With r2SCAN meta-GGA, we obtain for Tb5Al4C6H2 in R3m a V/N of 14.0 Å³/atom.

With MACE-MPA-0 (machine-learned potential), we obtain for CaNi2P2 in I4/mmm a V/N of 14.3 Å³/atom.